DFT results

DFT (PBEsol) predicts that rock-salt CsI has a conventional cell volume (8 atoms) of 446.7 Å³ and a volume per atom of 55.84 Å³.
DFT (r2SCAN) predicts that SrCuF4 (space group I4/mcm) has a conventional cell volume (Z = 4) of 339.4 Å³ and a volume per atom of 14.14 Å³.
DFT (PBE) gives CaB2PtO6 (space group R-3) a conventional cell volume (hexagonal axes, Z = 3) of 329.3 Å³ and a volume per atom of 10.98 Å³.
vdW-DF-cx predicts that hexagonal NaGeSb (space group P63mc) has a conventional cell volume (6 atoms) of 169.7 Å³ and a volume per atom of 28.28 Å³.
r²SCAN+rVV10 predicts that Ba3GeSe (space group Cmcm) has a conventional cell volume (Z = 4) of 801.2 Å³ and a volume per atom of 40.06 Å³.
r²SCAN+D3(BJ) gives monoclinic Ti2Te5Se (space group Pm) a conventional cell volume of 207.7 Å³, a number of formula units Z of 1 and a volume per atom of 25.96 Å³.
DFT (r2SCAN) predicts that Sr2CrWO6 double perovskite (space group I4/m) has a conventional cell volume (20 atoms) of 240.0 Å³.
r²SCAN+rVV10 predicts that monoclinic Rb2TlTcI8 (space group P2/m) has a conventional cell volume (12 atoms) of 507.2 Å³.
DFT (r2SCAN) predicts that monoclinic CaMnTiN3 (space group Cc) has a conventional cell volume (Z = 4) of 322.3 Å³ and a volume per atom of 13.43 Å³.
r²SCAN+rVV10 predicts that triclinic Ag2CuSbO4 (space group P1) has a conventional cell volume (72 atoms) of 927.4 Å³.
r²SCAN+rVV10 predicts that La3YS6 (space group R-3) has a conventional cell volume (hexagonal axes) of 1726 Å³ and a number of formula units Z of 6.
vdW-DF3-opt2 predicts that orthorhombic GaAsTe (space group Pnma) has a conventional cell volume (12 atoms) of 325.7 Å³.
DFT (r2SCAN) predicts that WIr3Si4 (space group P21/m) has a conventional cell volume of 233.8 Å³, a number of atoms in the cell of 16 and a volume per atom of 14.61 Å³.
DFT (r2SCAN) gives trigonal KRhSe2 (space group P-3m1) a conventional cell volume (Z = 1) of 92.37 Å³ and a volume per atom of 23.09 Å³.
DFT (r2SCAN) gives orthorhombic Al3BAs3Sb (space group Amm2) a conventional cell volume (16 atoms) of 350.2 Å³ and a volume per atom of 21.89 Å³.
MACE-MPA-0+D3(BJ) (machine-learned potential) gives As2SSe2 (space group C2/m) a conventional cell volume of 475.3 Å³ and a number of formula units Z of 4.
DFT (r2SCAN) predicts that cubic Li15Sn4 (space group I-43d) has a conventional cell volume (76 atoms) of 1430 Å³ and a volume per atom of 18.82 Å³.
MACE-MPA-0 (machine-learned potential) predicts that hexagonal Cs6CuAgO2 (space group P-6m2) has a conventional cell volume (10 atoms) of 402.7 Å³ and a volume per atom of 40.27 Å³.
HSEsol predicts that inverse perovskite LiBaF3 has a conventional cell volume of 61.15 Å³, a number of atoms in the cell of 5 and a volume per atom of 12.23 Å³.
r²SCAN+D4 predicts that K3OBr (space group P4/mbm) has a conventional cell volume of 276.7 Å³ and a number of formula units Z of 2.
HSE12s gives Ta2V3Re (space group R-3m) a conventional cell volume (hexagonal axes, 18 atoms) of 271.0 Å³.
vdW-DF3-opt1 gives hexagonal Li2CuAs (space group P63/mmc) a conventional cell volume (Z = 2) of 116.8 Å³.
DFT (r2SCAN) predicts that SrGeV2O8 (space group P-3) has a conventional cell volume (Z = 1) of 162.3 Å³ and a volume per atom of 13.53 Å³.
PET-OMat-S+D3(BJ) (machine-learned potential) gives BiPTe2I2 (space group Pm) a conventional cell volume (6 atoms) of 202.5 Å³.